DFT results

Na2SnTeO6 (R3), -1% uniaxial strain along [0001] by DFT (r2SCAN) => theoretical band gap E_g 3.35 eV
lanthanum zinc oxide (La2ZnO4) (No. 138) by hybrid DFT (HSE06) => theoretical band gap E_g 3.09 eV
La-Pd-Ga compound La2Pd5Ga3 (No. 72) by DFT (r2SCAN) => theoretical band gap E_g 0.00 eV
lanthanum nitride (LaN2) (No. 225), (110) surface, 4.1-Å-thick slab by MS-PBEl => theoretical band gap E_g 0.00 eV
silver hafnium chloride (Ag2HfCl6) (No. 148) by evGW@r2SCAN => theoretical band gap E_g 6.06 eV
CuMgRhF6 (P42nm) by DFT (r2SCAN) => theoretical band gap E_g 0.52 eV
Ni5SbTe2 (No. 139) by LDA (VWN) => theoretical band gap E_g 0.00 eV
scandium zirconium sulfide (ScZrS3) (No. 11) by hybrid DFT (HSE06) => theoretical band gap E_g 0.00 eV
yttrium chromate(V) (YCrO4) (No. 88) by GW (G0W0 from HSE06) => theoretical band gap E_g 2.40 eV
scandium cobalt ruthenium carbide (Sc4Co3RuC8) (No. 121) by DFT-PBEsol => theoretical band gap E_g 0.00 eV
Ba-Ag-Bi compound Ba8AgBi5 (No. 82) by hybrid DFT (HSE06) => theoretical band gap E_g 1.12 eV
Ba3Ge2O4 (No. 166) by G0W0 with spin-orbit coupling => theoretical band gap E_g 0.74 eV
yttrium orthoferrite (YFeO3) (No. 167) by DFT (r2SCAN) => theoretical band gap E_g 0.00 eV [observed: YFeO3 (Pnma): band gap 2.58 eV (indirect, n-type)]
zirconium zinc oxide (Zr6ZnO) (No. 2) by DFT (r2SCAN) => theoretical band gap E_g 0.00 eV
In2Al3As3P2 (No. 160), +1% (0001) biaxial strain by hybrid DFT (HSE06) => theoretical band gap E_g 2.08 eV
Sr2AlO3F (No. 129) by DD-RSH-CAM with spin-orbit coupling => theoretical band gap E_g 7.03 eV
potassium scandium selenide (KScSe2) (No. 15) by hybrid DFT (HSE06) => theoretical band gap E_g 3.08 eV
Ba2Cu3O4Cl2 (No. 139) by hybrid DFT (HSE06) => theoretical band gap E_g 2.06 eV
Ti2V3Pd (R-3m) by HSE12 => theoretical band gap E_g 0.00 eV
zinc palladium oxide (ZnPd3O6) (No. 65) by DFT (r2SCAN) => theoretical band gap E_g 0.29 eV
Ag-Zn-Ga compound Ag6Zn2Ga (No. 15) by DFT (r2SCAN) => theoretical band gap E_g 0.00 eV
LiTlCeBr6 (P-31c) by hybrid DFT (HSE06) => theoretical band gap E_g 1.66 eV
Ho-Au compound HoAu (No. 221) by DFT (r2SCAN) (remark: 4f levels left out) => theoretical band gap E_g 0.00 eV
MgSi7As2 (I-4m2) by r2SCAN+rVV10 => theoretical band gap E_g 0.31 eV